[r²SCAN+rVV10 with HSE06 band edges] Al2Cs3Sb3 (P2_1/m), Gd-for-Cs substitution, site 2e at 0.96 0.25 0.6, in the growth that favours it most: midgap formation energy = 1.65 eV
[r²SCAN with HSE06 band edges] Li7O6Ta (R3), Mg-for-Li substitution, site 3a at 0 0 0, in the growth that favours it most (remark: further charges may be stable): midgap formation energy = -0.58 eV
[r²SCAN with HSE06 band edges] ordered CuAlTe0.5S1.5 (C2), F-for-Te substitution, in the growth that favours it most: formation energy (charge +1, Fermi level at VBM) = 0.64 eV, formation energy (charge -1, Fermi level at VBM) = 4.18 eV, formation energy (charge -2, Fermi level at VBM) = 7.21 eV, formation energy (charge -3, Fermi level at VBM) = 9.64 eV
[r2SCAN] NbSc3 (I4/mmm): ε′(633 nm) = -5.7, dielectric loss factor ε″ at 633 nm wavelength = 17
[GW (G0W0 from r²SCAN)] C6F5OTl (P-1): calculated energy gap = 4.98 eV
[r²SCAN+U+rVV10] BrCl4RbV (C2/m): calculated smallest direct gap = 1.16 eV
[HSE06 with spin-orbit coupling] AlGeSe (R-3m): calculated energy gap = 1.29 eV
[r²SCAN+U] Co3Cu3O16Te2 (P1): heat of formation = -0.86 eV atom⁻¹
[r2SCAN] Ag4La3Si4 (Immm), (114) face, top layer Si, then Si and LaAg: surface energy = 1.07 J/m²
[PBEsol] Al2STe2 (Imm2), on the lattice of Ga2STe2: calculated direct gap Eg,dir = 2.118 eV
[r2SCAN] Ga4SbSi3P3N12 (P-43n), (110) surface: E_vac − E_VBM = 5.91 eV
[r²SCAN+U] AgNiO8S2 (C2/m) (remark: has imaginary modes): lowest phonon frequency ω_min (imaginary shown as negative) = -75 cm-1
[HSE06] Cl6H2V (C2): highest V on-site moment magnitude within atom-centered spheres = 0.88 Bohr magnetons
[PBEsol] ordered Cd0.875Zn0.125Se (P3m1): orientationally averaged effective hole mass (harmonic average) = 0.174 m_0, polycrystalline shear modulus in the Voigt-Reuss-Hill approximation = 15.70 GPa, aggregate Young's modulus Y (VRH) = 42.85 GPa, stiffness matrix element C11 = 73.49 GPa, stiffness matrix element C12 = 43.88 GPa
[r2SCAN] B6Ba3Rh8 (Fmmm): density of states at the Fermi energy = 0.27 per eV per atom
[r2SCAN] CdHg3Te4 (I-42m): lattice parameter a = 6.569 Å, cell length c = 13.14 Å, density = 7.172 g/cc, average nearest-neighbor distance = 2.842 Å, shortest Cd nearest-neighbour distance = 2.840 Å, distance from cadmium to the furthest atom in its first coordination sphere = 2.840 Å